Mn$_3$FePd$_4$ [P2/m] ((001) in-plane biaxial strain of +1%, no out-of-plane cell relaxation) was studied in DFT-PBEsol, where its magnetic moment per atom equals 2.0 μB/atom.
Within DFT (r2SCAN), MnNi$_9$Ga$_2$ [P4/mmm] is found to have a magnetic moment per atom of 0.6 μB/atom.
Within DFT (r2SCAN), Fe$_4$Ni$_5$Pt$_3$ [P-1] is found to have a magnetic moment per atom of 1.4 μB/atom.
Within hybrid DFT (HSE06), FeAl [Imma] ((001) in-plane biaxial strain of +3%, no out-of-plane cell relaxation) (remark: doubtful: it relaxed to a cell whose proportions differ from the given one's by over 8%) is found to have a magnetic moment per atom of 1.3 μB/atom.
Within r2SCAN+rVV10, BiMnSe$_2$Cl [C2/m] is found to have a magnetic moment per atom of 0.0 μB/atom.
AgNi(SO4)F [P-1] was studied in r2SCAN+U, where its magnetic moment per atom equals 0.0 μB/atom.
CuCd$_2$InS$_4$ [I-4] was studied in r2SCAN+rVV10, where its magnetic moment per atom equals 0.0 μB/atom.
monoclinic NaNiO$_2$ was studied in hybrid DFT (HSE06) (remark: in its own antiferromagnetic order), where its magnetic moment per atom equals 0.0 μB/atom.
S [P3221] was studied in r2SCAN+D4, where its magnetic moment per atom equals 0.0 μB/atom.
Within DFT-PBEsol, Rb$_3$MnO$_4$ [I-42m] (under 2 GPa) is found to have a magnetic moment per atom of 0.2 μB/atom.
Within DFT (r2SCAN), Mn$_5$Ir$_2$ [C2/m] (remark: the magnetic order is undecided) is found to have a magnetic moment per atom of 0.0 μB/atom.
Hf$_3$MoSe$_6$ [R-3] was studied in hybrid DFT (HSE06), where its magnetic moment per atom equals 0.2 μB/atom.
FeRhSe2 [P-4m2] was studied in r2SCAN+rVV10, where its magnetic moment per atom equals 0.0 μB/atom.
Within DFT (r2SCAN), LiCaPtIn [Cmc2$_1$] is found to have a magnetic moment per atom of 0.0 μB/atom.
Within r2SCAN+rVV10, Ba$_4$Be$_3$SiO$_6$N$_2$ [C2/m] is found to have a magnetic moment per atom of 0.0 μB/atom.
TiTa$_4$Fe$_5$ [P4/mmm] was studied in DFT (r2SCAN), where its magnetic moment per atom equals 0.4 μB/atom.
Na$_2$BaGeO$_4$ [I-42m] was studied in hybrid DFT (HSE06), where its magnetic moment per atom equals 0.0 μB/atom.
Within DFT (r2SCAN), Mg$_3$Ru$_2$In$_5$ [Pm] is found to have a magnetic moment per atom of 0.0 μB/atom.
Within DFT (r2SCAN), TiCrGe [Pnma] is found to have a magnetic moment per atom of 0.0 μB/atom.
CaCu$_4$Al$_8$ [I4/mmm] was studied in DFT (r2SCAN), where its magnetic moment per atom equals 0.0 μB/atom.
TeO$_2$ [I-42d] was studied in optB86b-vdW, where its magnetic moment per atom equals 0.0 μB/atom.
Within DFT (r2SCAN), ThTcCo [Imma] is found to have a magnetic moment per atom of 0.0 μB/atom.
NiAl$_3$O$_6$ [P1] was studied in r2SCAN+U, where its magnetic moment per atom equals 0.1 μB/atom.
Ce$_5$Sb$_4$As [I4/mmm] was studied in r2SCAN+rVV10, where its magnetic moment per atom equals 0.0 μB/atom.
MnSn$_3$Se$_4$ [Cmmm] was studied in r2SCAN+rVV10, where its magnetic moment per atom equals 0.0 μB/atom.
Within r2SCAN+rVV10, Cs$_8$AuTl$_6$In$_5$ [R-3] is found to have a magnetic moment per atom of 0.0 μB/atom.
Within r2SCAN+rVV10, Fe4O5 [Cmcm] (remark: not the ground state) is found to have a magnetic moment per atom of 2.0 μB/atom.
Within r2SCAN+SOC, CeScSi [I4/mmm] (-3% biaxial strain in the (001) plane) is found to have a magnetic moment per atom of 0.6 μB/atom.
Sn$_3$O$_4$ [P4$_2$/mbc] was studied in DFT (r2SCAN), where its magnetic moment per atom equals 0.0 μB/atom.
Within r2SCAN+rVV10, RbRuH$_2$Cl$_8$ [P-1] is found to have a magnetic moment per atom of 0.0 μB/atom.
Within r2SCAN+U, RbPuSnBr6 [P312] is found to have a magnetic moment per atom of 0.6 μB/atom.
D019 Fe3Ga [P63/mmc] (+3% biaxial strain in the (0001) plane) was studied in AM05, where its magnetic moment per atom equals 1.6 μB/atom.